DFT results

formula & space group & case & method & remark & result \\
\hline
3C-SiC & - & Zn$_{i}$ diffusion, charge state +2 & RPA+ on r2SCAN's orbitals & this method missed its lab check & migration barrier (in all three dimensions) 1.91 eV \\
cubic AlLaO$_{3}$ & No. 221 & vacancy-mediated O self-diffusion, ion charge: -2, path: the easiest & r2SCAN on a learned potential's paths & - & migration barrier 0.66 eV \\
zinc-blende ZnS & - & Ga$_{i}$ diffusion, charge state +3 & CCSD(T) embedded in RPA+ & this method missed its lab check & migration barrier (in all three dimensions) 2.20 eV \\
pyrite-type NiS2 & Pa-3 & S migration by the vacancy mechanism, path: the easiest & r2SCAN on a learned potential's paths & - & migration barrier 1.91 eV \\
zinc-blende ZnSe & - & Zn-vacancy-assisted migration of Zn-site Ga, charge state -1 & HSE06 & this method missed its lab check & migration barrier (in all three dimensions) 1.70 eV \\
polar orthorhombic HfO$_{2}$ & No. 29 & Sn$_{i}$ diffusion, charge state 0 & r2SCAN & - & migration barrier (along [1 0 0]) 1.44 eV; upper bound on the migration barrier (within the (0 1 0) plane) 1.54 eV; upper bound on the migration barrier (in all three dimensions) 2.13 eV \\
CaF2 & Fm-3m & Cr migration by the interstitial mechanism, fluorite-type, charge +1, unpaired electrons: 5 & HSE06 & r2SCAN's barrier changed by -0.31 eV from the smaller supercell to the larger, so it may not be converged in the cell's size & migration barrier (in all three dimensions) 1.61 eV \\
Ca$_{5}$B$_{3}$O$_{9}$F & No. 8 & vacancy-mediated Ca self-diffusion, ion charge: 2, path: the easiest & HSE06 on a learned potential's paths & - & migration barrier 0.86 eV \\